[r2SCAN] Ba2PdAu (P4/mmm): imaginary part of the dielectric constant due to interband transitions at 0.5 eV = 8.1, imaginary part of the dielectric constant due to interband transitions at 0.75 eV = 8.0, imaginary part of the dielectric constant due to interband transitions at 1 eV = 1.1, imaginary part of the dielectric constant due to interband transitions at 1.25 eV = 3.1, imaginary part of the dielectric constant due to interband transitions at 1.5 eV = 8.0, imaginary part of the dielectric constant due to interband transitions at 2 eV = 14
[r2SCAN+rVV10] LaScC (Pmmn): imaginary part of the dielectric constant due to interband transitions at 0.5 eV = 29, imaginary part of the dielectric constant due to interband transitions at 0.75 eV = 21, imaginary part of the dielectric constant due to interband transitions at 1 eV = 9.9, imaginary part of the dielectric constant due to interband transitions at 1.25 eV = 14, imaginary part of the dielectric constant due to interband transitions at 1.5 eV = 13, imaginary part of the dielectric constant due to interband transitions at 2 eV = 12
[r2SCAN+rVV10] Y4GeTe3 (I4/mmm): imaginary part of the dielectric constant due to interband transitions at 0.5 eV = 10, imaginary part of the dielectric constant due to interband transitions at 0.75 eV = 12, imaginary part of the dielectric constant due to interband transitions at 1 eV = 4.3, imaginary part of the dielectric constant due to interband transitions at 1.25 eV = 3.9, imaginary part of the dielectric constant due to interband transitions at 1.5 eV = 4.8, imaginary part of the dielectric constant due to interband transitions at 2 eV = 6.9
[r2SCAN] TiNbMn2 (P4/mmm): imaginary part of the dielectric constant due to interband transitions at 0.5 eV = 33, imaginary part of the dielectric constant due to interband transitions at 0.75 eV = 26, imaginary part of the dielectric constant due to interband transitions at 1 eV = 14, imaginary part of the dielectric constant due to interband transitions at 1.25 eV = 18, imaginary part of the dielectric constant due to interband transitions at 1.5 eV = 21, imaginary part of the dielectric constant due to interband transitions at 2 eV = 30
[r2SCAN] BaMg12 (I4/mmm): imaginary part of the dielectric constant due to interband transitions at 3 eV = 4.1, imaginary part of the dielectric constant due to interband transitions at 5 eV = 0.86
[r2SCAN] BaAu4Al4 (P42/nmc): imaginary part of the dielectric constant due to interband transitions at 0.5 eV = 93, imaginary part of the dielectric constant due to interband transitions at 0.75 eV = 49, imaginary part of the dielectric constant due to interband transitions at 1 eV = 37, imaginary part of the dielectric constant due to interband transitions at 1.25 eV = 31, imaginary part of the dielectric constant due to interband transitions at 1.5 eV = 24, imaginary part of the dielectric constant due to interband transitions at 2 eV = 17
[r2SCAN] CaNiAs (P-6m2): imaginary part of the dielectric constant due to interband transitions at 0.5 eV = 0.59, imaginary part of the dielectric constant due to interband transitions at 0.75 eV = 32, imaginary part of the dielectric constant due to interband transitions at 1 eV = 13, imaginary part of the dielectric constant due to interband transitions at 1.25 eV = 8.9, imaginary part of the dielectric constant due to interband transitions at 1.5 eV = 7.8, imaginary part of the dielectric constant due to interband transitions at 2 eV = 6.5
[r2SCAN] SrPd6Pt6 (Immm): imaginary part of the dielectric constant due to interband transitions at 0.5 eV = 139, imaginary part of the dielectric constant due to interband transitions at 0.75 eV = 79, imaginary part of the dielectric constant due to interband transitions at 1 eV = 53, imaginary part of the dielectric constant due to interband transitions at 1.25 eV = 39, imaginary part of the dielectric constant due to interband transitions at 1.5 eV = 28, imaginary part of the dielectric constant due to interband transitions at 2 eV = 18
[r2SCAN] Sc6Ge2Te3S (C2/m): imaginary part of the dielectric constant due to interband transitions at 3 eV = 10, imaginary part of the dielectric constant due to interband transitions at 5 eV = 7.3
[r2SCAN] La2Pd4ZnGa3 (P-4m2): imaginary part of the dielectric constant due to interband transitions at 3 eV = 8.0, imaginary part of the dielectric constant due to interband transitions at 5 eV = 5.9
[r2SCAN] ScGa2 (Imma): imaginary part of the dielectric constant due to interband transitions at 0.5 eV = 53, imaginary part of the dielectric constant due to interband transitions at 0.75 eV = 41, imaginary part of the dielectric constant due to interband transitions at 1 eV = 29, imaginary part of the dielectric constant due to interband transitions at 1.25 eV = 23, imaginary part of the dielectric constant due to interband transitions at 1.5 eV = 20, imaginary part of the dielectric constant due to interband transitions at 2 eV = 21
[r2SCAN] Mg3RhPd2In3 (P-62m): imaginary part of the dielectric constant due to interband transitions at 0.5 eV = 76, imaginary part of the dielectric constant due to interband transitions at 0.75 eV = 47, imaginary part of the dielectric constant due to interband transitions at 1 eV = 33, imaginary part of the dielectric constant due to interband transitions at 1.25 eV = 22, imaginary part of the dielectric constant due to interband transitions at 1.5 eV = 22, imaginary part of the dielectric constant due to interband transitions at 2 eV = 12
[r2SCAN] MgNiRhAl (F-43m): imaginary part of the dielectric constant due to interband transitions at 3 eV = 8.5, imaginary part of the dielectric constant due to interband transitions at 5 eV = 7.9
[r2SCAN] Ca2Ag3 (R-3m): imaginary part of the dielectric constant due to interband transitions at 3 eV = 3.3, imaginary part of the dielectric constant due to interband transitions at 5 eV = 3.7
[r2SCAN] La2Au4Ga3Si (P-4m2): imaginary part of the dielectric constant due to interband transitions at 0.5 eV = 74, imaginary part of the dielectric constant due to interband transitions at 0.75 eV = 37, imaginary part of the dielectric constant due to interband transitions at 1 eV = 26, imaginary part of the dielectric constant due to interband transitions at 1.25 eV = 19, imaginary part of the dielectric constant due to interband transitions at 1.5 eV = 17, imaginary part of the dielectric constant due to interband transitions at 2 eV = 20
[r2SCAN] Ti2PSe (R3m): imaginary part of the dielectric constant due to interband transitions at 0.5 eV = 51, imaginary part of the dielectric constant due to interband transitions at 0.75 eV = 36, imaginary part of the dielectric constant due to interband transitions at 1 eV = 26, imaginary part of the dielectric constant due to interband transitions at 1.25 eV = 21, imaginary part of the dielectric constant due to interband transitions at 1.5 eV = 19, imaginary part of the dielectric constant due to interband transitions at 2 eV = 12
[r2SCAN+rVV10] CaLaRh (R-3m): imaginary part of the dielectric constant due to interband transitions at 0.5 eV = 60, imaginary part of the dielectric constant due to interband transitions at 0.75 eV = 37, imaginary part of the dielectric constant due to interband transitions at 1 eV = 28, imaginary part of the dielectric constant due to interband transitions at 1.25 eV = 22, imaginary part of the dielectric constant due to interband transitions at 1.5 eV = 17, imaginary part of the dielectric constant due to interband transitions at 2 eV = 13
[r2SCAN+rVV10] Ti3TaSe8 (R-3m): imaginary part of the dielectric constant due to interband transitions at 0.5 eV = 13, imaginary part of the dielectric constant due to interband transitions at 0.75 eV = 10, imaginary part of the dielectric constant due to interband transitions at 1 eV = 11, imaginary part of the dielectric constant due to interband transitions at 1.25 eV = 13, imaginary part of the dielectric constant due to interband transitions at 1.5 eV = 18, imaginary part of the dielectric constant due to interband transitions at 2 eV = 6.2
[r2SCAN] Ti2CrRh (P4/mmm): imaginary part of the dielectric constant due to interband transitions at 0.5 eV = 48, imaginary part of the dielectric constant due to interband transitions at 0.75 eV = 51, imaginary part of the dielectric constant due to interband transitions at 1 eV = 44, imaginary part of the dielectric constant due to interband transitions at 1.25 eV = 37, imaginary part of the dielectric constant due to interband transitions at 1.5 eV = 37, imaginary part of the dielectric constant due to interband transitions at 2 eV = 24
[r2SCAN] AgAu2Sn2 (Immm): imaginary part of the dielectric constant due to interband transitions at 3 eV = 6.4, imaginary part of the dielectric constant due to interband transitions at 5 eV = 3.4
[r2SCAN] Ag7Zn2Al3 (P2/m): imaginary part of the dielectric constant due to interband transitions at 0.5 eV = 122, imaginary part of the dielectric constant due to interband transitions at 0.75 eV = 68, imaginary part of the dielectric constant due to interband transitions at 1 eV = 44, imaginary part of the dielectric constant due to interband transitions at 1.25 eV = 33, imaginary part of the dielectric constant due to interband transitions at 1.5 eV = 27, imaginary part of the dielectric constant due to interband transitions at 2 eV = 16
[r2SCAN] Ti2Ni9Pt (P4/mmm): imaginary part of the dielectric constant due to interband transitions at 0.5 eV = 58, imaginary part of the dielectric constant due to interband transitions at 0.75 eV = 46, imaginary part of the dielectric constant due to interband transitions at 1 eV = 57, imaginary part of the dielectric constant due to interband transitions at 1.25 eV = 66, imaginary part of the dielectric constant due to interband transitions at 1.5 eV = 43, imaginary part of the dielectric constant due to interband transitions at 2 eV = 32
[r2SCAN+rVV10] TlAuS2 (P4/mbm): imaginary part of the dielectric constant due to interband transitions at 0.5 eV = 0.02, imaginary part of the dielectric constant due to interband transitions at 0.75 eV = 0.93, imaginary part of the dielectric constant due to interband transitions at 1 eV = 1.3, imaginary part of the dielectric constant due to interband transitions at 1.25 eV = 1.7, imaginary part of the dielectric constant due to interband transitions at 1.5 eV = 2.3, imaginary part of the dielectric constant due to interband transitions at 2 eV = 8.3
[r2SCAN] ScTi2Pt2In3 (Amm2): imaginary part of the dielectric constant due to interband transitions at 3 eV = 14, imaginary part of the dielectric constant due to interband transitions at 5 eV = 10
[r2SCAN] Ca6Ag5Ga (Cmmm): imaginary part of the dielectric constant due to interband transitions at 0.5 eV = 97, imaginary part of the dielectric constant due to interband transitions at 0.75 eV = 39, imaginary part of the dielectric constant due to interband transitions at 1 eV = 14, imaginary part of the dielectric constant due to interband transitions at 1.25 eV = 7.4, imaginary part of the dielectric constant due to interband transitions at 1.5 eV = 6.4, imaginary part of the dielectric constant due to interband transitions at 2 eV = 5.3
[r2SCAN+rVV10] Ca4ScSe5 (I4/mmm): imaginary part of the dielectric constant due to interband transitions at 3 eV = 0.10, imaginary part of the dielectric constant due to interband transitions at 5 eV = 6.7
[r2SCAN+rVV10] BaPdScSe3 (P21/m): imaginary part of the dielectric constant due to interband transitions at 0.5 eV = 9.7, imaginary part of the dielectric constant due to interband transitions at 0.75 eV = 3.7, imaginary part of the dielectric constant due to interband transitions at 1 eV = 2.6, imaginary part of the dielectric constant due to interband transitions at 1.25 eV = 3.0, imaginary part of the dielectric constant due to interband transitions at 1.5 eV = 1.9, imaginary part of the dielectric constant due to interband transitions at 2 eV = 2.0
[r2SCAN] nisbite (NiSb2): imaginary part of the dielectric constant due to interband transitions at 3 eV = 19, imaginary part of the dielectric constant due to interband transitions at 5 eV = 6.5
[r2SCAN] BaRh2Ga2 (I4/mmm): imaginary part of the dielectric constant due to interband transitions at 0.5 eV = 44, imaginary part of the dielectric constant due to interband transitions at 0.75 eV = 42, imaginary part of the dielectric constant due to interband transitions at 1 eV = 35, imaginary part of the dielectric constant due to interband transitions at 1.25 eV = 28, imaginary part of the dielectric constant due to interband transitions at 1.5 eV = 23, imaginary part of the dielectric constant due to interband transitions at 2 eV = 18
[r2SCAN] Hf4TiRh5 (P4/mmm): imaginary part of the dielectric constant due to interband transitions at 0.5 eV = 98, imaginary part of the dielectric constant due to interband transitions at 0.75 eV = 32, imaginary part of the dielectric constant due to interband transitions at 1 eV = 18, imaginary part of the dielectric constant due to interband transitions at 1.25 eV = 11, imaginary part of the dielectric constant due to interband transitions at 1.5 eV = 8.4, imaginary part of the dielectric constant due to interband transitions at 2 eV = 7.6
[r2SCAN] PrRh3C (Pm-3m): imaginary part of the dielectric constant due to interband transitions at 3 eV = 17, imaginary part of the dielectric constant due to interband transitions at 5 eV = 11
[r2SCAN] Ti2RuAl (P4/mmm): imaginary part of the dielectric constant due to interband transitions at 3 eV = 20, imaginary part of the dielectric constant due to interband transitions at 5 eV = 8.9